Simulation summary

silver silicide Ag4Si (space group P-42_1c); r²SCAN; cell volume V (Z = 2): 175.7 Å³; volume per atom: 17.57 Å³
Tl2Ga2Se3Te (space group R3m); r²SCAN+D3(BJ); unit cell volume (hexagonal axes): 697.4 Å³; number of formula units Z: 3